Q: What does DFT (r2SCAN) give for GaCuPdLa (#160)?
A: The ΔE_f is -0.59 eV atom⁻¹.

Task: estimate the HISS result for Al5Sb2As3 (#8).
Answer: computed E_g (direct) 2.131 eV

Task: estimate the r²SCAN+rVV10 with HSE06 band edges result for I41/amd BaCu2O2(001) on F-43m InP(110), fit 2.
Answer: valence band offset ΔE_v (positive if lower in InP) 0.0971 eV and conduction band offset ΔE_c (positive if lower in InP) 1.30 eV

Task: estimate the r²SCAN+rVV10 result for Na2Rb2GeS4 (#15).
Answer: electron effective mass m_n* (density of states) 0.41 m₀, effective density of states for electrons at T = 300 K 6.5e+18 per cm³, energy distance from the lowest conduction band to the next 0.73 eV, m_h* 2.7 m₀, hole DOS mass m_dh 2.6 m₀ and effective DOS N_v (T = 300 K) 1e+20 per cm³

Task: estimate the r²SCAN and r²SCAN+rVV10 result for (NH4)2SrFe(CN)6 (#14).
Answer: static dielectric constant κ 5.8

Q: What does MACE-MPA-0+D3(BJ) (machine-learned potential) give for a 2D sheet of Sb2SSeTe (#12) (3L)?
A: The cleaving energy is 0.36 J m⁻².

Task: estimate the DFT (PBEsol) result for CuAuI2 (P-4m2).
Answer: ΔH_mix relative to CuI (F-43m) and AuI (F-43m) 7.241 meV per atom

Q: What does r²SCAN shifted to the HSE06 gap give for Li2CaPaSe4 (I-4m2)?
A: The real part of the refractive index at 589 nm with the electric field perpendicular to c is 2.45 and the refractive index at 589 nm for light polarized along c is 2.50.

Task: estimate the r²SCAN+rVV10 result for U3Rb2Po6 (#12).
Answer: density of states at the Fermi energy 0.43 per eV per atom

Q: What does DFT (PBEsol) give for a film with its surfaces parallel to the (110) planes of ZnRh (ca. 10 Å thick, outermost rhodium exchanged for gold)?
A: The mean distance to the closest neighbouring atom is 2.563 angstrom, the out-of-plane distance between the outermost atoms is 8.645 angstrom and the substituent–host NN distance in the slab is 2.575 angstrom.

Task: estimate the optB88-vdW result for substitutional Pt on the Rh site (PtRh) (11-fold site) in Rh6ScP4 (#174) (1 out of 18) (remark: doubtful: it includes the strain energy of another functional's geometry).
Answer: substitution energy E_sub 0.51 eV

Task: estimate the WC result for LaIrC2 (Cmcm) (remark: doubtful: it includes the strain energy of another functional's geometry).
Answer: ΔE_f -0.34 eV atom⁻¹

Q: What does hybrid DFT (HSE06) give for PtCs2 (#194)?
A: The computed minimum direct energy gap is 2.59 eV, the computed SOC-corrected band gap is 2.18 eV and the computed lowest direct bandgap including spin-orbit interaction is 2.23 eV.

Q: What does r²SCAN with HSE06 band edges give for N on O's site in SrY2O4 (Cmcm) (site 4a at 0 0 0)?
A: The trap level E_t − E_v (0/+) is 0.96 eV, the trap depth E_c − E_t (0/+) is 3.73 eV, the trap level E_t − E_v (−/0) is 2.10 eV and the trap depth E_c − E_t (−/0) is 2.60 eV.

Task: estimate the DFT (r2SCAN) result for NiNbRbS3 (#11).
Answer: ε_2^inter(0.5 eV) 16, ε_2^inter(0.75 eV) 6.0, ε_2^inter(1 eV) 5.6, ε_2^inter(1.25 eV) 3.7, ε_2^inter(1.5 eV) 4.9 and ε_2^inter(2 eV) 6.7

Q: What does r²SCAN+rVV10 give for GaTeF (#6)?
A: The average QTAIM atomic volume of Ga is 15.4 Å3, the average QTAIM atomic volume of Te is 36.3 Å3 and the average QTAIM atomic volume of F is 16.5 Å3.

Task: estimate the HSE06 + spin-orbit coupling result for holes in ZrMo2O8 (C2/c).
Answer: 600 K Seebeck coefficient when doped to 1e+18 carriers per cubic centimeter 797 uV/K, 600 K Seebeck coefficient when doped to 1e+19 carriers per cubic centimeter 599 uV/K, 600 K Seebeck coefficient when doped to 1e+20 carriers per cubic centimeter 401 uV/K and 600 K Seebeck coefficient when doped to 1e+21 carriers per cubic centimeter 209 uV/K

Task: estimate the DFT (r2SCAN) result for InTe2O5F (#20).
Answer: Bader partial charge averaged over In sites 2.10 e, Bader partial charge averaged over Te sites 2.45 e, Bader partial charge averaged over O sites -1.24 e and Bader partial charge averaged over F sites -0.79 e

Q: What does hybrid DFT (HSE06) give for Zn3Be4CuP5 (#44)?
A: The B (HSE06) is 88 GPa, the elastic shear modulus μ at the HSE06 level is 51 GPa and the E (HSE06) is 128 GPa.

Q: What does DFT (r2SCAN) give for IrCa2Na2O6 (#12)?
A: The effective mass of electrons is 9.20 m₀.

Task: estimate the r²SCAN+rVV10 result for Ba3Na3AsP2 (#189).
Answer: in-plane electron effective mass m*_ab 0.67 m₀ and m_e* along c 0.23 m₀

Task: estimate the r²SCAN with HSE06 band edges result for substitutional N on the O site (NO) in Hf2Y2O5Se2 (#139) (Wyckoff site 8g, x = 0, y = 0.5, z = 0.1) (remark: further charges may be stable).
Answer: unpaired electron count at charge 0 1 and unpaired electron count at charge -1 0.00

Task: estimate the r²SCAN+U result for V2TiSr3O9 (#5).
Answer: vibrational Helmholtz energy A_vib at 50 K 61 meV per atom, vibrational Helmholtz energy A_vib at 100 K 59 meV per atom, vibrational Helmholtz energy A_vib at 200 K 50 meV per atom, vibrational Helmholtz energy A_vib at 298 K 32 meV per atom, vibrational Helmholtz energy A_vib at 600 K -59 meV per atom and vibrational Helmholtz energy A_vib at 1000 K -236 meV per atom

Q: What does rSCAN give for cooperite (PtS) (biaxially strained by +0.75% in the (001) plane)?
A: The effective mass of electrons is 1.05 m₀.